Simulation summary

| compound | symmetry | case | functional | remark | result |
|---|---|---|---|---|---|
| tetragonal Fr$_2$MnCl$_4$ (francium manganese chloride) | I4/mmm, no. 139 | - | HSE06 | - | maximum absolute site-projected moment within Mn spheres 4.48 μ_B |
| Ba4Zr3TiO12 | P4/mmm | - | r²SCAN | - | average Bader charge of Ba 1.58 e; average Bader charge of Zr 2.64 e; average Bader charge of Ti 2.32 e; average Bader charge of O -1.38 e |
| Pb3(IO3)2Cl4 | C2/c | - | r²SCAN | - | distance to the convex hull 0.0 meV/atom; cohesion energy 3.14 eV per atom; density 6.04 g/cm^3; ΔE$_f$ with SOC -0.844 eV per atom |
| monoclinic Hf$_2$PtS$_3$Se$_3$ | Cm, no. 8 | nanosheet, 1 layer | r²SCAN+rVV10 | - | cleavage energy 0.33 J m-2 |
| tetragonal Pd-Pt-Au compound Pd$_3$PtAu$_2$ | P4/mmm, no. 123 | - | r²SCAN | - | electronic density of states N(E$_F$) with SO coupling 0.89 per eV per atom |
| monoclinic Y$_2$Rh$_2$Si (yttrium rhodium silicide) | C2/c, no. 15 | - | r²SCAN | - | CIE L* 75; CIELAB a* (+ red, − green) 1; b* value 2; CIE 1976 a,b chroma 2 |
| cubic Nb$_3$V$_3$N (niobium vanadium nitride) | Fd-3m, no. 227 | - | r²SCAN | metallic, and in good metals electrons carry most of the heat | K/G 2.36; speed of longitudinal sound waves 6.79 km s⁻¹; transverse elastic wave velocity v$_t$ 3.53 km s⁻¹; average sound velocity 3.95 km s⁻¹; θ$_D$ 487 K; minimum lattice thermal conductivity 1.3 W/(m K) |
| rhombohedral Cu$_2$Au$_2$TiO$_4$ (copper gold titanium oxide) | R-3m, no. 166 | - | r²SCAN+U | the magnetic order is undecided | highest magnetic moment on any atom 0.30 μ_B; saturation magnetization 0.00 T; spin polarization ratio at the Fermi energy (absolute value) 0.00 %; ferromagnetic stabilization energy relative to the lowest competing magnetic order -1 meV per magnetic atom |